First-principles data

crystal	space group	theory	result
YSc2ZrS4	P2/m	DFT-r2SCAN	band centre from the Fermi level (filled shells, S 3p) -5.75 eV
MnTl$_2$Br$_4$Cl	P4/mmm, no. 123	r2SCAN+U+rVV10	band centre from the Fermi level (filled shells, Br 4p) -1.95 eV; electrons per atom (filled shells, Cl 3p) 5.5; band centre from the Fermi level (filled shells, Cl 3p) -3.12 eV
La6CSe3S2	C2/m	r2SCAN+rVV10	band centre from the Fermi level (filled shells, Se 4p) -4.01 eV; electrons per atom (filled shells, S 3p) 4.5; band centre from the Fermi level (filled shells, S 3p) -4.61 eV
MnSiTe$_3$	R$\bar{3}$, no. 148	r2SCAN+rVV10	band centre from the Fermi level (filled shells, Te 5p) -2.79 eV